Computed values

BiHNa₄ (space group P6̄) by r²SCAN → net magnetic moment 0.00 μB/formula unit
MgBe2O3 (space group Imm2) by HSEsol → net moment 0.00 μB per formula unit
Sc12Co5In (space group Immm) by r²SCAN (remark: the magnetic order is undecided) → magnetic moment 0.00 μB/formula unit
AlFeGaRh₃ (space group I4/mmm) by HSE (remark: another spin order may be lower) → net moment 4.63 μB/formula unit